| Compound | Space group | System | Theory | Remark | Formation energy ΔE_f with the Fermi level at the center of the bandgap [eV] |
|---|---|---|---|---|---|
| CdCu2GeS3Te | #8 | Ge-site Al, optimal growth conditions for forming the defect | r2SCAN with HSE06 band edges | - | 0.61 |
| β-silver bismuth selenide | - | Bi-site Sn, optimal growth conditions for forming the defect | r2SCAN with HSE06 band edges | further charges may be stable | 0.39 |
| CdI2-type hafnium diselenide | - | Hf-site Nb, optimal growth conditions for forming the defect | r2SCAN+rVV10 with HSE06 band edges | - | 0.69 |
| Ba2MgAs2 | Cmc21 | K on Ba's site, site 4a at 0 0.2 0.33, in the growth that favours it most | r2SCAN+rVV10 with HSE06 band edges | - | 0.58 |